| Compound | Symmetry | Case | Method | Remark | Result |
|---|---|---|---|---|---|
| monoclinic NaNpN₂ | No. 12 | - | r²SCAN shifted to the HSE06 gap | - | refractive index at long wavelengths 2.34; electronic permittivity 5.48; refractive index at 589 nm 2.46; birefringence at long wavelengths 0.696; birefringence at 589 nm 0.770; Abbe number 12 |
| rhombohedral MgY₂Ni₉ | No. 160 | - | DFT-PBEsol | - | elastic constant C13 96.47 GPa; elastic constant C33 266.1 GPa; elastic constant C44 64.94 GPa; largest spin moment on one atom 0.217 μB; Poisson's ratio (Hill average) 0.308; longitudinal speed of sound in a polycrystal 5.644 km/s |
| hexagonal Zn₂Mo₃O₈ | No. 186 | tin-on-zinc substitution (4-fold site), 1/4 substitution | DFT-r2SCAN | doubtful: this method may have relaxed the cell to another structure than the given one | substitution energy 2.56 eV |
| rhombohedral Tl₂PtU₃O₁₂ | No. 166 | - | DFT-HSE06 | - | calculated band gap 2.97 eV |
| monoclinic Y₆As₂PTe₃ | No. 12 | - | r²SCAN+rVV10 | - | elastic constant (C44) 78.0 GPa; elastic constant (C55) 43.0 GPa; elastic constant (C66) 36.6 GPa; elastic constant (C15) 18.8 GPa; elastic constant (C25) -10.6 GPa; elastic constant (C35) -8.0 GPa |
| rhombohedral ScGa(BO₃)₂ | No. 148 | - | DFT-r2SCAN | - | electron Frohlich coupling 4.28; electron polaron binding 361 meV; hole Frohlich coupling 4.40; hole polaron binding 373 meV; mean longitudinal polar phonon 80 meV |
| tetragonal La₂MgAu₃Ga₄ | No. 115 | - | DFT-r2SCAN | - | energy of formation -0.72 eV/atom |
| triclinic Fe₂₁Al₈O₄₀ | No. 1 | - | r²SCAN+U | - | volume 10.5 Å³/atom |